Calculated properties

With r²SCAN, we obtain for Ni2Rh [Cmcm] a perceptual lightness L* of 87, an a* of 1, a color parameter b* of 0.00 and a chroma in the CIE L*a*b* colour space of 1.
With r²SCAN, we obtain for Sc4MnPt5 [P4/mmm] a shear modulus μ of 45.0 GPa, a Young's modulus (Y) of 123 GPa, a ν of 0.37, a crystallographic density D_x of 11.7 g cm⁻³, a bulk modulus of 154 GPa and a universal elastic anisotropy index of 0.89.
Experimentally, WSi2 (I4/mmm) has a bulk modulus of 222 GPa. Calculations on hexagonal WSi2 [P6222] with GGA-PBEsol yield a K_0 of 236 GPa.
With r²SCAN, we obtain for Ni12Sn3Si [P4/mmm] a K_0 of 197 GPa.
With HISS+SOC, we obtain for AgSnSb [F-43m] an average volume per atom of 26.2 Å³/atom.
Calculations on Cs3Li2PbF9 [P-3m1] with r²SCAN yield an E_hull of 45 meV per atom, a crystal binding energy relative to isolated atoms of 3.84 eV/atom, a crystallographic density D_x of 4.87 g cm⁻³ and a formation energy per atom including spin-orbit coupling of -2.757 eV/atom.
With r²SCAN, we obtain for Sr4Ru4O11 [Pm] an average volume per atom of 12.8 Å³/atom.
Calculations on KY2Ti2O5S2 [P4/mmm] with r²SCAN yield a magnetic moment per atom of 0.08 Bohr magnetons per atom.
With r²SCAN, we obtain for Sr4MgIn [P4/mmm] a DOS(E_F) of 0.58 per eV per atom.
Calculations on V on La's site in tetragonal LaVO4 [I41/amd] with DD-RSH-CAM yield a charge-state transition level (2+/+) referenced to the VBM of 0.89 eV, a charge-state transition level (2+/+) under the CBM of 5.36 eV, a charge-state transition level (+/0) referenced to the VBM of 2.92 eV, a charge-state transition level (+/0) under the CBM of 3.33 eV, a charge-state transition level (0/-) referenced to the VBM of 4.15 eV and a charge-state transition level (0/-) under the CBM of 2.10 eV.
Calculations on Sc3SnS6 [R-3] with r²SCAN yield an electron effective mass m* of 0.78 m_0.
With PET-OMat-S (machine-learned potential), we obtain for WSi2C3 [Imm2] (-0.75% uniaxial strain along [001]) (remark: without LO-TO splitting) a maximum zone-center phonon frequency (no LO-TO splitting) of 748 1/cm.
With r²SCAN, we obtain for CaHfZrIr2 [I-4m2] an average volume per atom of 22.2 Å³/atom.
With r²SCAN, we obtain for YRhGaAl4 [P4/mmm] a V_zz at the Al nucleus of 4.40 ×10²¹ V/m², an EFG asymmetry parameter η at the Al site of 0.63, an Al quadrupolar coupling constant C_Q (absolute value) of 15.6 MHz and a position of the highest-frequency peak in the aluminum NQR spectrum of 4.39 MHz.
With HSE, we obtain for NaBiF4 [P4/mmm] a theoretical band gap of 5.09 eV.
Calculations on SbBO4 [I41/amd] (T = 300 K) with r²SCAN yield a κ_L of 24 W/m·K, a lattice thermal conductivity κ_l in the absence of isotopic disorder of 24 W/m·K, a lattice thermal conductivity κ_L for 100 nm grains of 13 W/m·K, a lattice contribution to the thermal diffusivity of 8.6 mm²/s, a C_V of 2.79 MJ/(m³ K) and an anharmonic phonon linewidth as a percentage of phonon frequency (weighted by heat capacity) of 0.98.